Simulation summary

Q: What does r2SCAN with HSE06 band edges give for Si on Mg's site in chalcopyrite MgSiP2 (space group I-42d) (in the growth that favours it most) (remark: further charges may be stable)?
A: The defect formation energy with EF halfway between the VBM and CBM is 0.83 eV.